Simulation summary

Calculations on Fm-3m BaSe(100) on P-3m1 Pr2O3(0001) with r2SCAN+rVV10 yield a W_sep of 0.706 J/m², a shortest nearest-neighbor distance across the interface of 2.63 Å and an interface dipole barrier of -0.597 eV. With DFT (r2SCAN), we obtain for Ta2Pd9Ag (space group P4/mmm) a reflectance at 450 nm of 60 %, a reflectance at 550 nm of 63 %, a reflectance at 633 nm of 63 % and a reflectance at 650 nm of 63 %. Calculations on Br8KNpPb2 (space group #10) with r2SCAN+rVV10 yield an enthalpy of formation of -1.45 eV atom⁻¹. Calculations on AgGa7 (space group #225) with DFT (r2SCAN) yield a ħω_p (intraband, unscreened) of 9.35 eV, a first (lowest) plasmon energy of 13.62 eV, a plasmonic quality factor −ε_1/ε_2 at 633 nm of 2.4, a total solar absorptance of an opaque surface of 9 %, a luminous transmittance T_lum for a 10 nm thin film of 9 % and an average interband contribution to Im(ε) in the 800–2500 nm range of 91. Calculations on Br2Cl4Rb2Tc (space group #139) with r2SCAN+rVV10 yield a distance to the convex hull of 4 meV/atom, a crystal binding energy relative to isolated atoms of 3.44 eV atom⁻¹ and a theoretical density of 3.72 g/cm^3. With HSE12, we obtain for Cd2Pb2SSe3 (space group #156) an average volume per atom of 32.5 Å^3/atom. Calculations on the (11-20) face of BiSbSnZn (space group #160) (thickness t = 9.1 Å) with DFT (r2SCAN) yield a surface ionisation energy of 4.41 eV. With r2SCAN+rVV10, we obtain for CeBr2Cl6 (space group C2/c) an energy separation between the two highest valence bands of 0.18 eV. With r2SCAN+U, we obtain for F8Ni2Sr (space group #5) (600 K) a median mean free path Λ of thermal energy carriers of 4.0 nm, a median group velocity v_g of the heat carriers of 2.4 km s⁻¹ and a median phonon lifetime (heat-carrying modes) of 1.5 ps. Calculations on Y2CoRh (space group P4/mmm) with DFT (r2SCAN) yield a 400–700 nm absorption cross section per volume of a sphere in water in the small-particle limit of 16 μm²/μm³ and a 700–1350 nm absorption cross section per volume of a sphere in water in the small-particle limit of 6.4 μm²/μm³. With r2SCAN with spin–orbit coupling, we obtain for electrons in Ba(BF4)(PF6) (space group P-62m) a Seebeck coefficient at 600 K and a carrier concentration of 1e+18 cm⁻³ of -526 uV/K, a Seebeck coefficient at 600 K and a carrier concentration of 1e+19 cm⁻³ of -330 uV/K and a Seebeck coefficient at 600 K and a carrier concentration of 1e+20 cm⁻³ of -150 uV/K. Calculations on Cu2Mg3PdY3 (space group #189) with DFT (r2SCAN) yield an interband ε_2 at 0.5 eV of 101, an interband ε_2 at 0.75 eV of 51, an interband ε_2 at 1 eV of 32, an interband ε_2 at 1.25 eV of 17, an interband ε_2 at 1.5 eV of 15 and an interband ε_2 at 2 eV of 17.